DFT results

With r2SCAN, we obtain for As3In5S3 in Cm a volume of the conventional unit cell (22 atoms) of 624.6 Å³.
Calculations on GeSi2O6 in C2 with rigid-ion Morse (force field) yield a volume of the conventional unit cell (Z = 2) of 247.2 Å³.